Computed values

With DFT (r2SCAN), we obtain for tetragonal NbRh6Sn in P4/mmm a bulk modulus of 244 GPa.
With DFT (r2SCAN), we obtain for Ir5GaAl4 in P4/mmm a bulk modulus of 252 GPa.